Computed values

P4/mmm K2PdCl4(100) on top of Pnma BaCu2S2(101) by r2SCAN+rVV10 with HSE06 band edges => VBM of the film relative to the substrate -1.55 eV, CBM of the film relative to the substrate -0.53 eV
Pa-3 MgSe2(100) on top of P-3m1 Er2O2Se(0001) by r2SCAN+rVV10 with HSE06 band edges (remark: 4f levels left out) => VBM of the film relative to the substrate -0.98 eV, CBM of the film relative to the substrate -1.28 eV
I-42d ZnSiAs2(110) on top of I-42d AgGaS2(110), fit 2 by r2SCAN+rVV10 with dielectric-dependent hybrid r2SCAN band edges (remark: this method missed its lab check) => VBM of the film relative to the substrate 1.08 eV, CBM of the film relative to the substrate 0.20 eV
Ia-3 Ho2O3(100) on top of P2_1/m TiS3(001) by r2SCAN+rVV10 with HSE06 band edges (remark: 4f levels left out) => VBM of the film relative to the substrate -0.29 eV, CBM of the film relative to the substrate 4.16 eV
R-3c Cr2O3(01-12) on top of F-43m SiC(110) by r2SCAN+rVV10 with HSE06 band edges => VBM of the film relative to the substrate -1.55 eV, CBM of the film relative to the substrate 0.766 eV
P6_3/mmc BaAgSb(10-10) on top of Pnma Ca2Si(100) by r2SCAN+rVV10 with HSE06 band edges => VBM of the film relative to the substrate -0.177 eV, CBM of the film relative to the substrate -0.499 eV
P63mc GaN(11-20) on F-43m ZnS(110), fit 2 by r2SCAN+rVV10 with HSE06 band edges => VBM of the film relative to the substrate -0.564 eV, CBM of the film relative to the substrate -0.768 eV
P3_121 GaAsO4(01-12) on top of P2_1/m TiS3(001) by r2SCAN+rVV10 with HSE06 band edges => VBM of the film relative to the substrate -2.37 eV, CBM of the film relative to the substrate 1.86 eV
F-43m ZnS(110) on top of P4mm PbTiO3(100) by r2SCAN+rVV10 with HSE06 band edges => VBM of the film relative to the substrate 0.57 eV, CBM of the film relative to the substrate 1.11 eV
I-42d CdGeAs2(110) on P63/mmc InSe(0001) by r2SCAN+rVV10 with HSE06 band edges => VBM of the film relative to the substrate 0.601 eV, CBM of the film relative to the substrate -0.0668 eV
P-3m1 BaMg2P2(0001) on Pcca BiGaO3(001) by r2SCAN+rVV10 with HSE06 band edges => VBM of the film relative to the substrate 1.97 eV, CBM of the film relative to the substrate 0.784 eV
P-1 Ca2V2O7(100) on top of I4_1/a HfGeO4(001) by r2SCAN+rVV10 with HSE06 band edges => VBM of the film relative to the substrate 0.000223 eV, CBM of the film relative to the substrate -1.73 eV
P-3m1 MgBe2N2(10-11) on top of I-42m Cu2CdGeTe4(103) by r2SCAN+rVV10 with HSE06 band edges => VBM of the film relative to the substrate -0.682 eV, CBM of the film relative to the substrate 4.22 eV
I-42m Cu2ZnSiTe4(110) on top of Pm-3m BaSnO3(110), fit 2 by r2SCAN+rVV10 with HSE06 band edges => VBM of the film relative to the substrate 2.19 eV, CBM of the film relative to the substrate 0.479 eV
C2/c LaNbO4(22-1) on top of C2/m In2Ge2O7(110) by r2SCAN+rVV10 with HSE06 band edges => VBM of the film relative to the substrate 0.797 eV, CBM of the film relative to the substrate 2.18 eV
Pnma YScO3(001) on top of Pm-3m KTaO3(110) by r2SCAN+rVV10 with HSE06 band edges => VBM of the film relative to the substrate 0.47 eV, CBM of the film relative to the substrate 3.34 eV
Fd-3m MgAl2O4(110) on top of P-4m2 InGaSb2(100) [zincblende (110)] by r2SCAN+rVV10 with HSE06 band edges => VBM of the film relative to the substrate -3.63 eV, CBM of the film relative to the substrate 3.53 eV
Pm-3m Ca3BiN(100) on top of I4/mmm Sr4As2O(001) by r2SCAN+rVV10 with HSE06 band edges => VBM of the film relative to the substrate 1.72 eV, CBM of the film relative to the substrate 0.683 eV
P6_3/mmc CuAlO2(10-10) on top of I-42d ZnGeAs2(100) by r2SCAN+rVV10 with HSE06 band edges => VBM of the film relative to the substrate -1.59 eV, CBM of the film relative to the substrate 0.897 eV
P63mc GaN(11-20) on P42/nmc ZrO2(100) by r2SCAN+rVV10 with HSE06 band edges => VBM of the film relative to the substrate 1.89 eV, CBM of the film relative to the substrate -0.604 eV [lab value: the interface of GaN with ZrO2: valence band offset 1 eV (GaN's edge is the higher, film, ZrO2 by atomic layer deposition, XPS), conduction band offset 1.2 eV (ZrO2's edge is the higher, film, ZrO2 by atomic layer deposition, XPS)]
Pnnm CaCl2(100) on top of F-43m BeTe(110) by r2SCAN+rVV10 with HSE06 band edges => VBM of the film relative to the substrate -3.73 eV, CBM of the film relative to the substrate 0.93 eV
Fd-3m Gd2Sn2O7(110) on P-4m2 InGaAs2(100) [zincblende (110)] by r2SCAN+rVV10 with HSE06 band edges (remark: 4f levels left out) => VBM of the film relative to the substrate -2.67 eV, CBM of the film relative to the substrate 1.33 eV
R-3m Ba3V2O8(01-12) on top of Cmc2_1 Bi2SiO5(100) by r2SCAN+rVV10 with HSE06 band edges => VBM of the film relative to the substrate -0.163 eV, CBM of the film relative to the substrate 1.44 eV
Aea2 Si2CN4(100) on top of P3_121 GeO2(10-11) by r2SCAN+rVV10 with HSE06 band edges => VBM of the film relative to the substrate 2.03 eV, CBM of the film relative to the substrate 2.36 eV
Pm-3m Ca3PN(110) on Imma Ca3GeO(001) by r2SCAN+rVV10 with HSE06 band edges => VBM of the film relative to the substrate -0.97 eV, CBM of the film relative to the substrate 0.04 eV
R-3c Ga2O3(0001) on top of Cmcm Ca3VN3(010) by r2SCAN+rVV10 with HSE06 band edges => VBM of the film relative to the substrate -3.29 eV, CBM of the film relative to the substrate -0.56 eV
Pnma SnS(100) on P63mc CdS(10-10) by r2SCAN+rVV10 (remark: this method missed its lab check) => VBM of the film relative to the substrate 0.89 eV, CBM of the film relative to the substrate 0.35 eV [lab value: the interface of SnS with CdS: valence band offset 1.34 eV (SnS's edge is the higher, film, electrodeposited SnS on chemical bath CdS, XPS), conduction band offset 0.49 eV (SnS's edge is the higher, film, chemical bath SnS; from valence offset and gaps, XPS)]
Pnma YScO3(001) on Fd-3m MgAl2O4(110) by r2SCAN+rVV10 with HSE06 band edges => VBM of the film relative to the substrate 0.53 eV, CBM of the film relative to the substrate -0.44 eV
P4/nmm PrOCl(001) on top of I-42m Cu2CdSiTe4(001) by r2SCAN+rVV10 with HSE06 band edges (remark: 4f levels left out) => VBM of the film relative to the substrate -3.21 eV, CBM of the film relative to the substrate 1.54 eV
I-42d ZnSnAs2(110) on top of C2/m SrBi2O4(100) by r2SCAN+rVV10 with HSE06 band edges => VBM of the film relative to the substrate 2.06 eV, CBM of the film relative to the substrate -0.831 eV
P6_3/mmc Zr2N2S(0001) on top of Fd-3m Ge(111) by r2SCAN+rVV10 with HSE06 band edges => VBM of the film relative to the substrate -1.09 eV, CBM of the film relative to the substrate -0.332 eV
Fm-3m SrO(100) on top of P6_3mc BeO(10-10) by r2SCAN+rVV10 with HSE06 band edges => VBM of the film relative to the substrate 1.35 eV, CBM of the film relative to the substrate -3.47 eV